Simulation summary

With r²SCAN, we obtain for Zr3TaFe4 (P4/mmm) a shear modulus of 61.4 GPa, a Young's modulus of 162 GPa, a Poisson ratio of 0.32, a density of 9.00 g/cm³, a hydrostatic bulk modulus of 152 GPa and a universal anisotropy index of 0.79.